Calculated properties

According to r2SCAN+D3(BJ), monoclinic Fr4K2I5Br (space group C2/m) has an energy of formation of -1.92 eV/atom.
According to r2SCAN+rVV10, orthorhombic AgInTeSe (space group I212121) has an energy of formation of -0.40 eV/atom.
At the PBE+U level, cubic SmMn4Cu3O12 (space group Im-3) shows an energy of formation of -1.85 eV/atom.
According to HSE06 hybrid DFT, orthorhombic Na2TlCl3 (space group Immm) has an energy of formation of -1.61 eV/atom.
According to DFT (PBEsol), rhombohedral Ba3W2O9 (space group R-3c) has an energy of formation of -2.75 eV/atom.
According to r2SCAN meta-GGA, cubic ZrCrCo4 (space group F-43m) has an energy of formation of -0.11 eV/atom.
According to r2SCAN meta-GGA, orthorhombic Pd6PtAu5 (space group Cmmm) has an energy of formation of -0.07 eV/atom.
At the HSE06 hybrid DFT level, ScInO3 (space group R-3) shows an energy of formation of -2.65 eV/atom.